First-principles data

| Formula | Symmetry | System | Functional | Remark | Result | measured |
|---|---|---|---|---|---|---|
| monoclinic HfO(CO3) | #14 | no spin | r²SCAN+rVV10 | - | density 6.25 g/cm³; cohesive energy 6.87 eV/atom | - |
| orthorhombic Cu2SnSeS2 | #36 | - | r2SCAN meta-GGA | - | mean on site force constant (Cu) 60 N/m; mean on site force constant (Sn) 176 N/m; mean on site force constant (Se) 111 N/m; mean on site force constant (S) 139 N/m | - |
| triclinic SrCa7Ni4 | #1 | +1.5% biaxial strain in the (100) plane | HSE06 hybrid DFT | - | calculated band gap 0.00 eV | - |
| Si0.67Sr0.2Al0.13O1.735 glass | - | - | r2SCAN meta-GGA | a learned potential made the glass | static dielectric constant 6.360 | - |
| KAg3Te2 | C2/m | - | TM | doubtful: it includes the strain energy of another functional's geometry | formation energy -0.36 eV/atom | - |
| alpha-quartz silicon(IV) oxide | #154 | N_{O}–P_{Si} center | r2SCAN meta-GGA | - | transition level above valence band (+1/0) 0.86 eV | - |
| NpSO5 | - | sheet, +3.6% biaxial strain in its plane | PBEsol+U | - | magnetic moment 0.14 μB/atom | - |
| Mg3Sb2 | R-3c | - | r²SCAN+rVV10 | - | electron density of states mass 0.76 m_e; effective density of conduction states at 300 K 1.7e+19 per cm³; distance to the next conduction band 0.00 eV; hole mass 0.35 m_e; hole density of states mass 0.61 m_e; effective density of valence states at 300 K 1.2e+19 per cm³ | Mg3Sb2 (hexagonal, P-3m1): hole mass = 0.57 m_e (density-of-states) |
| monoclinic TiW2O5(PO4)2 | #4 | element: W | r²SCAN, initial state alone | - | mean initial-state estimate of the W 4f7/2 binding energy 32.88 eV; range of the initial-state estimates of W 4f7/2 over the sites 2.34 eV | - |
| orthorhombic ScCoAl | #38 | - | r2SCAN meta-GGA | - | density 4.66 g/cm³; energy above competing phases 37 meV/atom; cohesive energy 4.56 eV/atom; states at Fermi level 0.58 per eV per atom | - |
| monoclinic Sc2PtSn | #11 | - | r2SCAN meta-GGA | - | volume 20.8 Å³/atom | - |
| SrTe(100) deposited on Ba2NF(01-12), coincidence cell 2 | - | - | r²SCAN+rVV10 with HSE06 band edges | - | valence offset (film less substrate) -1.95 eV; conduction offset (film less substrate) -1.59 eV | - |
| orthorhombic Os2Ge3 | #60 | - | r2SCAN meta-GGA | - | nearest neighbours (Os–Ge) 2.42 Å | - |
| tetragonal Li4MgPt2Al | #115 | - | r2SCAN meta-GGA | - | width of hyperbolic range 0.00 eV; mean interband ε2 from 800 to 2500 nm 48 | - |
| SrCo3Pd4O12 | Im-3 | - | r²SCAN+U | - | field gradient Vzz (Sr) 0.00 ×10²¹ V/m²; field gradient Vzz (Co) -6.52 ×10²¹ V/m²; field gradient's asymmetry (Co) 0.20; quadrupole coupling size (Co) 66.2 MHz; highest NQR line (Co) 14.1 MHz; field gradient Vzz (O) -14.4 ×10²¹ V/m² | - |
| rhombohedral H4SnNBr3 | #146 | - | HSE06 hybrid DFT | - | lowest optical phonon at the zone centre (negative if imaginary) 37.03 cm⁻¹ | - |
| CaZn2 | P6/mmm | - | r2SCAN meta-GGA | - | unscreened plasma energy of free electrons 6.58 eV; lowest plasmon 10.97 eV; plasmonic quality −ε1/ε2 at 633 nm 2.2; sunlight absorbed by an opaque piece 23 %; daylight through a 10 nm film 48 %; width of hyperbolic range 0.00 eV | - |
| Fe2VTe4 | C2/m | - | r2SCAN meta-GGA | - | states at the Fermi level per eV per atom of its element (Fe 3d) 0.58; states at the Fermi level per eV per atom of its element (V 3d) 0.72; states at the Fermi level per eV per atom of its element (Te 5s) 0.009; states at the Fermi level per eV per atom of its element (Te 5p) 0.30 | - |
| tetragonal Li2SrGeS4(100) slab | #121 | 6.5 Å film | DFT (PBEsol) | - | surface electron affinity 3.74 eV | - |
| Ca3SiO5 | P63mc | at 300 K | r2SCAN meta-GGA | - | lattice thermal conductivity (a) 3.5 W/(m K); lattice thermal conductivity (b) 3.5 W/(m K); lattice thermal conductivity (c) 3.6 W/(m K) | - |
| antifluorite Mg2Sn | Fm-3m | - | r2SCAN meta-GGA | - | shear modulus 37 GPa; Young's modulus 87 GPa | shear modulus = 34.2 GPa (Voigt average from measured stiffnesses) |
| BaCdOPo | P63mc | (11-20) surface, 8.9 Å film | DFT (PBEsol) | - | surface electron affinity 2.85 eV | - |
| Th4AlGe | I422 | - | r²SCAN+rVV10 | - | density 10.26 g/cm³; energy above competing phases 9 meV/atom; cohesive energy 5.97 eV/atom; states at Fermi level 0.88 per eV per atom | - |
| monoclinic Pt2PdIn | #11 | - | r2SCAN meta-GGA | - | states at the Fermi level 0.38 per eV per atom | - |
| hexagonal CaAu2Zn3 | #191 | - | r2SCAN meta-GGA | - | plasma frequency 5.09 eV; rms Fermi velocity 7.23 ×10⁵ m/s; resistivity times mean free path 15.2 ×10⁻¹⁶ Ω m²; lowest plasma frequency 4.18 eV; highest plasma frequency 6.55 eV; resistivity times mean free path along best axis 10.1 ×10⁻¹⁶ Ω m² | - |
| rhombohedral YInSe3 | #160 | 2D sheet, 3 layers | rVV10 | - | cleavage energy 0.59 J/m2 | - |
| orthorhombic chromium monoboride | - | - | DFT-LDA | - | lowest optical phonon at the zone centre (negative if imaginary) 292.8 cm⁻¹ | - |
| tetragonal Sr2RhPdH6 | #139 | - | r2SCAN meta-GGA | - | unscreened plasma energy of free electrons 4.17 eV; least unscreened plasma energy over polarisations 3.02 eV; lowest plasmon 2.73 eV; interband onset 0.74 eV; width of clear window above plasmon 0.00 eV; plasmonic quality −ε1/ε2 at 633 nm 1.3 | - |
| monoclinic SrTaP2O8 | #12 | +1% biaxial strain in the (001) plane | DFT-LDA | - | calculated band gap 0.00 eV | - |
| tetragonal Sr5Au2Sn | #140 | - | r2SCAN meta-GGA | - | hydrostatic bulk modulus 30.4 GPa | - |
| rhombohedral CuInSn | #166 | - | DFT (PBEsol) | - | bulk modulus 63 GPa | - |
| monoclinic CsCrAs2O7 | #14 | - | r²SCAN+U | - | density 4.42 g/cm³ | - |